Simulation summary

Pt5 Rh3 (space group P4/mmm, no. 123); DFT (r2SCAN); net magnetic moment 1.93 μB/formula unit